{"compound": "intermetallic Zr₅CdPb₃", "space_group": "P6₃/mcm", "method": "r2SCAN", "absorptive part of the interband relative permittivity at 0.5 eV": 51, "absorptive part of the interband relative permittivity at 0.75 eV": 25, "absorptive part of the interband relative permittivity at 1 eV": 24, "absorptive part of the interband relative permittivity at 1.25 eV": 24, "absorptive part of the interband relative permittivity at 1.5 eV": 19, "absorptive part of the interband relative permittivity at 2 eV": 18}